Calculated properties

Cs3Rb2CuBiSb (R3m), at 2 GPa by HSE06 -> CBM effective mass 0.19 m_0
yttrium monotelluride (Cmcm) by r2SCAN, from the Fermi surface -> direction-averaged plasma frequency 2.60 eV